Simulation summary

| Crystal | Symmetry | Case | Functional | Remark | Result |
|---|---|---|---|---|---|
| InSn | C2/m | - | TM | - | average volume per atom 25.4 Å³ per atom |
| Re₉Al₈Si₁₀ | I4mm | - | DFT (r2SCAN) | - | average volume per atom 13.4 Å³ per atom |
| Ag₉InGa₂ | P4/mmm | - | DFT (r2SCAN) | - | reflectance at a wavelength of 450 nm 65 %; reflectance at a wavelength of 550 nm 89 %; reflectance at a wavelength of 633 nm 90 %; reflectance at a wavelength of 650 nm 90 % |
| UCdBi₂ | P4/mmm | - | r2SCAN+rVV10 | - | minimum cadmium–bismuth bond distance d_min 3.29 Å; minimum uranium–bismuth bond distance d_min 3.29 Å |
| KBi₂CuS₄ | Cmc2₁ | potassium-on-bismuth antisite defect, site 4a at 0 0.38 0.83, in the growth that favours it most | r2SCAN with HSE06 band edges | further charges may be stable | formation energy at the VBM for charge state -1 2.20 eV; formation energy at the VBM for charge state -2 2.54 eV |
| La₄SSe₅ | Immm | - | hybrid DFT (HSE06) | - | calculated E_gap 1.38 eV |
| Sr₃InBi₃ | Pnma | - | r2SCAN+rVV10 | - | compression modulus 33 GPa |
| NiBi2 | C2/m | - | r2SCAN+rVV10 | - | enthalpy of formation 0.00 eV atom⁻¹ |
| C8H12Ag2FeN4O2S2 | P21/c | - | r2SCAN+SOC | - | energy separation of the spin-split valence bands 0.00 meV; α (VB spin splitting) 0.00 eV Å; energy separation of the spin-split conduction bands 0.00 meV; conduction-band spin-splitting coefficient α 0.00 eV Å |
| NdNiSb₂ | P4/nmm | (201) surface, no spin | DFT (r2SCAN) | - | surface formation energy 0.85 J/m^2 |
| bixbyite In2O3 | Ia-3 | Mo on In's site next to Zn on In's site | hybrid DFT (HSE06) | - | spin magnetic moment in the +2 charge state 0 Bohr magnetons; spin magnetic moment in the +1 charge state 1 Bohr magnetons |
| BiTh2N2 | I4/mmm | - | DFT (r2SCAN) | - | interband ε_2 at 3 eV 5.5; interband ε_2 at 5 eV 8.2 |
| Na2Cd3Cl8 | C2/m | - | r2SCAN+rVV10 | - | electron m* (∥ b) 0.41 m_e; m_e* perpendicular to that axis 0.44 m_e |
| Pb₃VCl₈ | C222 | - | r2SCAN+U+rVV10 shifted to the HSE06 gap | - | calculated excess of the optical onset over the energy gap 0.24 eV; energy at which direct absorption first reaches 10 per micrometre 4.21 eV; direct absorption coefficient at 589 nm 0.00 per μm; ideal solar cell efficiency η (thickness L = 0.5 μm, direct absorption) 7.2 % |
| Mg3N2 | P63/mmc | -2.25% biaxial strain in the (0001) plane, other dimensions held | SG4 | - | lowest q = 0 optical phonon frequency ν_opt (minus sign if imaginary) 135.3 cm^-1 |
| Hf₂MoAu | P4/mmm | - | DFT (PBEsol) | - | enthalpy of formation -0.38 eV atom⁻¹ |
| Ag₂Al₂Te₃S | C2 | p-type carriers | r2SCAN+SOC | - | (PF/τ)_max (300 K, abs(S) ≥ 100 μV/K) 5.4 ×10¹⁰ W/(m K² s) |
| ScMg₂Ir₂ | Cmmm | - | DFT (r2SCAN) | - | ρλ along the worst axis 19.9 ×10⁻¹⁶ Ω m² |
| YBiSe₃ | P2₁/m | magnesium incorporated on the yttrium sublattice | r2SCAN+rVV10 with HSE06 band edges | - | acceptor ionization energy (0/−1) 0.01 eV; acceptor level (0/−1) below E_c 1.90 eV |
| Pb₃HgS₂Se₂ | R3m | - | hybrid DFT (HSE06) | - | enthalpy of formation -0.44 eV atom⁻¹ |
| CrIr₅ | Cmmm | - | DFT (r2SCAN) | - | magnitude of the spin contribution to the chromium magnetic moment in the presence of SOC 2.30 Bohr magnetons; magnitude of the spin contribution to the iridium magnetic moment in the presence of SOC 0.21 Bohr magnetons; net spin moment μ_S from a spin-orbit calculation 1.31 μB per formula unit |
| MgSiAsP | I2₁2₁2₁ | silicon-on-magnesium antisite defect | r2SCAN with HSE06 band edges | - | double donor level (+2/+1) above E_v 1.11 eV; double donor level (+2/+1) below E_c 0.78 eV; donor level (+1/0) above E_v 1.44 eV; donor ionization energy (+1/0) 0.46 eV |
| BaScMgBi₂ | I4̄m2 | - | r2SCAN+rVV10 | - | EFG tensor eigenvalue V_zz for Bi -29.6 ×10²¹ V/m²; Bi quadrupolar asymmetry parameter η_Q 0.17; Bi quadrupolar coupling magnitude 302 MHz; maximum bismuth nuclear quadrupole resonance (NQR) frequency 50.2 MHz |
| AgIrAsO₆ | P3̄1c | - | DFT (r2SCAN) | - | magnetic moment per atom 0.00 μ_B/atom |